r2SCAN+rVV10 gives MoWS4 (space group Amm2) (remark: has imaginary modes) a most negative phonon frequency of -19 cm-1 and a maximum phonon wavenumber of 463 cm-1.

r2SCAN gives Pt2PdCo5 (space group I4/mmm) an unscreened Drude plasma energy of 6.29 eV, a lowest of the three principal unscreened plasma energies of 6.22 eV, a plasmonic quality factor −ε_1/ε_2 at 633 nm of 0.35, a solar absorptivity of the opaque material of 30 %, a visible light transmittance of a 10 nm film of 16 % and a spectral width of the hyperbolic regime of 0.00 eV.

r2SCAN+rVV10 predicts that a-Ge–Te–Se (50 at.% Ge, 19 at.% Te and 31 at.% Se) (remark: a learned potential made the glass) has a volumetric mass density of 5.091 g/cc, a Young's modulus of 30.929 GPa, a mean coordination number ⟨r⟩ of 3.007, a bond length averaged over all bonds of 2.585 Å and a formation energy relative to the pure elements of -0.046 eV atom⁻¹.

r2SCAN predicts that ErO3H3 (space group P6_3/m) has a conduction-band effective mass parallel to the ab plane of 0.60 m_e and a c-axis electron effective mass of 0.55 m_e.

Measurements on the interface of Ge with CuGaSe2 find a valence band offset of 0.62 eV (Ge's edge is the higher, amorphous Ge on fractured CuGaSe2, photoemission). HSE06 gives I-42d CuGaSe2(110) on Fd-3m Ge(110) a valence band offset E_v(CuGaSe2) − E_v(Ge) of -0.84 eV.

r2SCAN gives GaZnY (space group Imm2) an absolute value of eQV_zz/h at the gallium nucleus of 29.7 MHz and a highest nuclear quadrupole resonance frequency of gallium of 14.8 MHz.

LDA gives the point defect v_Cr^{0} in CrCa3N3 (space group Cmcm) (28-atom cell) a DOS within ~0.4 eV of E_F of 0.211 states/eV per atom, a net μ_spin per cell of 0.000 Bohr magnetons and a maximum spin magnetic moment on a single atom of 0.000 Bohr magnetons.

r2SCAN+rVV10 predicts that BiMg (space group C2/m) has a reflectivity at 450 nm of 46 %, a reflectivity at 550 nm of 47 %, a reflectivity at 633 nm of 58 % and a reflectivity at 650 nm of 60 %.

r2SCAN gives Pt2ZrSc3 (space group Pmc2_1) (remark: metallic, and in good metals electrons carry most of the heat) a Pugh's ratio B/G of 3.18, a longitudinal wave velocity of 4.23 km s⁻¹, a v_t of 1.99 km s⁻¹, a mean acoustic wave velocity of 2.24 km s⁻¹, a θ_D of 244 K and a theoretical minimum κ_L of 0.61 W m⁻¹ K⁻¹.

r2SCAN with spin–orbit coupling predicts that tetragonal SnK2Cl6 (space group P4/mnc) has an energy separation of the spin-split valence bands of 0.00 meV, a k-linear spin-splitting coefficient of the valence band of 0.00 eV Å, an energy separation of the spin-split conduction bands of 0.00 meV and a conduction-band spin-splitting coefficient α of 0.00 eV Å.

r2SCAN with spin–orbit coupling gives electrons as charge carriers in Al4GeO8 (space group C2/m) a peak thermoelectric power factor per relaxation time at 300 K of 2.7 ×10¹⁰ W/(m K² s), a peak thermoelectric power factor per relaxation time at 600 K of 7.5 ×10¹⁰ W/(m K² s) and a peak thermoelectric power factor per relaxation time at 900 K of 13 ×10¹⁰ W/(m K² s).

PBEsol predicts that Al4CuPtTi2 (space group Amm2) has a lowest q = 0 optical phonon frequency ν_opt (minus sign if imaginary) of 104.2 cm-1, an electron-phonon coupling parameter of 0.443 and an electronic mean free path ℓ at 300 K of 2.957 nm.

r2SCAN predicts that Gd2Au2Sn (space group P4/mbm) has a B_0 of 87 GPa.

r2SCAN+rVV10 gives P42/mnm MgF2(110) on R-3m Bi2Te2Se(0001) a work of interfacial separation of 0.210 J m⁻², a shortest nearest-neighbour distance across the interface of 2.95 Å and an interfacial dipole energy of -0.0256 eV.

r2SCAN predicts that Sn4Zn3MgCa2 (space group P-4m2) has an unscreened Drude plasma energy of 4.37 eV, a lowest of the three principal unscreened plasma energies of 1.36 eV, a lowest volume plasmon energy E_p of 12.45 eV, a solar absorptivity of the opaque material of 43 %, a visible light transmittance of a 10 nm film of 15 % and a spectral width of the hyperbolic regime of 0.70 eV.

PBEsol+DMFT gives FeY2C (space group Immm) (-1% biaxial strain in the (001) plane) a maximum dynamically screened moment of a d shell in the paramagnetic state of 0.646 Bohr magnetons, a largest unscreened (instantaneous) d-shell local moment of 1.854 Bohr magnetons and a quasiparticle mass renormalization of 1.584.